First-principles data

- AlTiSe₃ (P2₁/m): r2SCAN+rVV10 cell volume V (10 atoms) 229.3 Å³, volume per atom 22.93 Å³
- Y₂ScAl₂In₃N₈ (Cmm2): r2SCAN volume of the conventional unit cell 386.5 Å³, number of formula units Z 2
- Mn₃Fe₉Co₂Ni (Cm): PBEsol (remark: doubtful) unit cell volume 304.3 Å³, number of atoms in the cell 30
- PbZn₂PSb (P4mm): PBEsol unit-cell volume 122.4 Å³, number of atoms in the cell 5